Computed values

Task: estimate the r2SCAN meta-GGA result for CuPdZr2F11 [C2/m, #12].
Answer: total spin moment 2.00 μB per formula unit

Q: What does DFT (PBEsol) give for Ti2CN [Imma]?
A: The total spin moment is 0.00 μB per formula unit.

Task: estimate the DFT (PBEsol) result for RuRhCo2 [P3m1] (remark: doubtful; another spin order may be lower).
Answer: total spin moment 3.00 μB per formula unit

Q: What does r2SCAN meta-GGA give for TlGaO2 [I-42d]?
A: The total spin moment is 0.00 μB per formula unit.

Task: estimate the DFT-LDA result for CrPb4 [Im-3m, #229] (remark: not the ground state).
Answer: total spin moment 3.15 μB per formula unit

Task: estimate the r2SCAN meta-GGA result for VCo3Zn2 [Cmmm, #65].
Answer: total spin moment 0.00 μB per formula unit

Q: What does DFT (PBEsol) give for Ti2TcMn [Fm-3m, #225]?
A: The total spin moment is 0.00 μB per formula unit.

Q: What does r2SCAN meta-GGA give for Fe11Co7Al2 [P4/mmm, #123]?
A: The total spin moment is 40.52 μB per formula unit.

Task: estimate the r2SCAN meta-GGA result for SrPbMgMoO6 [I-4, #82].
Answer: total spin moment 0.00 μB per formula unit

Task: estimate the r2SCAN meta-GGA result for CoCu8 [I4/mmm] (remark: other calculations of this phase find no net moment).
Answer: total spin moment 1.83 μB per formula unit

Q: What does r2SCAN+rVV10 give for EuSb2O4Cl [P4/mmm, #123]?
A: The total spin moment is 0.00 μB per formula unit.

Task: estimate the r2SCAN+D4 result for 1T-TiSe2 [P-3m1, #164].
Answer: total spin moment 0.00 μB per formula unit

Task: estimate the r2SCAN meta-GGA result for Pb2Cu(AsO4)2 [C2/m, #12].
Answer: total spin moment 0.00 μB per formula unit

Q: What does r2SCAN meta-GGA give for YbFe2Si2 [I4/mmm, #139]?
A: The total spin moment is 4.28 μB per formula unit.

Task: estimate the DFT (PBEsol) result for Ta8Sn [I4/mmm, #139].
Answer: total spin moment 0.00 μB per formula unit

Q: What does DFT-LDA give for Ti2CrN3 [Immm, #71]?
A: The total spin moment is 1.86 μB per formula unit.

Task: estimate the r2SCAN meta-GGA result for ZrFeCo [Imma].
Answer: total spin moment 2.8 μB per formula unit

Q: What does r2SCAN meta-GGA give for SrZr3CS5 [Pnma, #62]?
A: The total spin moment is 0.00 μB per formula unit.

Q: What does r2SCAN meta-GGA give for Cs3RuF7 [P4/mbm]?
A: The total spin moment is 2.00 μB per formula unit.

Q: What does r2SCAN meta-GGA give for Sr2PbMoO6 [C2/m, #12]?
A: The total spin moment is 0.00 μB per formula unit.

Q: What does r2SCAN+U give for orthoferrite SmFeO3 [Pnma] (remark: 4f moments left out)?
A: The total spin moment is 0.00 μB per formula unit.

Q: What does r2SCAN meta-GGA give for MgClF [P213, #198]?
A: The total spin moment is 0.00 μB per formula unit.

Q: What does r2SCAN meta-GGA give for KI3 [P4/mmm, #123]?
A: The total spin moment is 0.00 μB per formula unit.

Task: estimate the r2SCAN+rVV10 result for LiEu2Mg [P4/mmm, #123].
Answer: total spin moment 0.00 μB per formula unit

Task: estimate the r2SCAN meta-GGA result for CdB2O4 [P63].
Answer: total spin moment 0.00 μB per formula unit

Q: What does r2SCAN+rVV10 give for VSnS2Se2 [P3m1, #156] (remark: another spin order may be lower)?
A: The total spin moment is 1.03 μB per formula unit.

Q: What does r2SCAN+U give for Ca6NpO8 [Fm-3m, #225]?
A: The total spin moment is 3.0 μB per formula unit.

Q: What does r2SCAN meta-GGA give for Mn4Al3Ga9 [P2/m, #10] (remark: another spin order may be lower)?
A: The total spin moment is 4.00 μB per formula unit.

Task: estimate the r2SCAN meta-GGA result for CsSrSF [P4/nmm, #129].
Answer: total spin moment 0.00 μB per formula unit

Task: estimate the PBEsol+SOC result for NdNiSi3 [I4mm, #107] (remark: another spin order may be lower).
Answer: total spin moment 3.21 μB per formula unit

Q: What does r2SCAN+rVV10 give for KTh2Ga2Ge2N2 [R-3m, #166]?
A: The total spin moment is 0.00 μB per formula unit.

Task: estimate the r2SCAN meta-GGA result for TaMn3 [P3m1].
Answer: total spin moment 0.00 μB per formula unit